Calculated properties

Within HSE06, orthorhombic VAu<sub>2</sub> in Cmcm (-0.5% (001) biaxial strain) is found to have a theoretical band-gap energy of 0.0 eV.
A15 V<sub>3</sub>Au in Pm-3n (+2.4% (001) biaxial strain) was studied in HSE06, where its lowest optical phonon frequency at Γ (imaginary shown as negative) equals 92.21 1/cm.